Compound & Symmetry & System & experiment & Method & Remark & ΔH$_f$ [eV/atom] \\
\hline
La$_2$Y$_2$O$_5$Se & P-3m1, trigonal & - & - & r2SCAN & - & -3.55 \\
Mg$_4$PtCu & I422, tetragonal & - & - & LDA & - & -0.42 \\
BaMg$_9$Au$_3$ & C2/m, monoclinic & - & - & r2SCAN & - & -0.34 \\
FeTi2O2(PO4)2 & P21/c & - & - & r²SCAN+U & - & -2.75 \\
Zr$_2$CoN & Cmcm, orthorhombic & - & - & r2SCAN & - & -0.96 \\
Ba$_2$CuPtO$_6$ & P-3m1, trigonal & - & - & r2SCAN & - & -1.63 \\
MoNb$_2$TaC$_4$ & Pmmm, orthorhombic & - & - & HSE06 & doubtful: it includes the strain energy of another functional's geometry & -0.48 \\
AgTl$_4$AlSe$_8$ & P-42m, tetragonal & - & - & HSE06 & - & -0.37 \\
Ca$_4$AuSb$_3$ & Cc, monoclinic & - & - & r2SCAN & - & -1.08 \\
CoNiSn2 & P-3m1 & - & - & r2SCAN & - & -0.03 \\
Bi6WO12 & R-3 & - & - & HSE06 & - & -1.40 \\
LiPtBi & F-43m, cubic & - & - & MS2 & - & -0.39 \\
Al$_2$Sn$_4$O$_{11}$ & P-1, triclinic & - & - & SevenNet-0+D3(BJ) (machine-learned potential) & - & -2.06 \\
HfCu$_3$ & Pm-3m, cubic & - & - & LDA & doubtful: it includes the strain energy of another functional's geometry & 0.13 \\
Ta2WAu & P4/nmm & - & - & r2SCAN & - & -0.13 \\
Ta$_8$Co & I4/mmm, tetragonal & - & - & r2SCAN & - & -0.01 \\
Ag2BeSnSe4 & I-42m & - & - & r²SCAN+rVV10 & - & -0.40 \\
CoPt$_3$GeSi$_3$ & Pm, monoclinic & - & - & r²SCAN+rVV10 & doubtful: it includes the strain energy of another functional's geometry & -0.59 \\
γ-Nb$_4$N$_3$ & I4/mmm, tetragonal & - & - & PBEsol & - & -1.17 \\
C6H10S2 & P21/c & - & - & r²SCAN+rVV10 & - & -0.02 \\
Ba$_2$In & Pnma, orthorhombic & - & - & r2SCAN & - & -0.43 \\
ullmannite (NiSbS) & - & - & - & PBEsol & - & -0.41 \\
KNaNi2Rh2AlSi3 & P4mm & - & - & r2SCAN & - & -0.48 \\
Zr$_2$Pd$_7$ & C2/m, monoclinic & - & - & PBEsol & - & -0.57 \\
K2CdCrCl6 & P21/c & - & - & r²SCAN+U+rVV10 & - & -1.72 \\
Na2AgRhCl6 & Fm-3m & - & - & PET-OMAD-S (machine-learned potential) & - & -0.99 \\
TaW2VP4 & P-6m2 & - & - & mBEEF & - & -0.58 \\
TeO$_3$ & Fd-3m, cubic & - & TeO3 (R-3c): formation enthalpy = -83.6 kcal/mol & r2SCAN & - & -0.94 \\
BaScAgS2Se & Cmcm & - & - & r²SCAN+D3(BJ) & doubtful: it includes the strain energy of another functional's geometry & -1.76 \\
HgCd2ZnSb4 & I212121 & - & - & HSE06 & - & -0.01 \\
ordered Sn$_{0.1}$Ge$_{0.5}$Si$_{0.4}$ & P2$_1$, monoclinic & - & - & HSE06 & - & 0.05 \\
ordered NaSr$_{0.5}$Ca$_{0.5}$Sb & P-4m2, tetragonal & superlattice with 1/1 periodicity & - & WC & - & -0.78 \\